Simulation summary

monoclinic Ag1 Cl8 Li2 Tc1 in C2/m / r2SCAN / formation enthalpy -1.2 eV/atom
tetragonal Cu2 O2 S1 Se1 Y2 in P4mm, p-type carriers / HSE06+SOC / Seebeck coefficient at 900 K and a carrier concentration of 1e+18 cm⁻³ 738 μV K⁻¹ / Seebeck coefficient at 900 K and a carrier concentration of 1e+19 cm⁻³ 540 μV K⁻¹ / Seebeck coefficient at 900 K and a carrier concentration of 1e+20 cm⁻³ 344 μV K⁻¹ / Seebeck coefficient at 900 K and a carrier concentration of 1e+21 cm⁻³ 160 μV K⁻¹